Simulation summary

At the GGA-PBEsol level, TiCu3In2 in P4/mmm, No. 123 shows a unit cell volume (6 atoms) of 92.98 Å³ and a volume per atom of 15.50 Å³.

At the r²SCAN+rVV10 level, K3YF6 in Fm-3m, No. 225 shows a unit cell volume (40 atoms) of 781.2 Å³.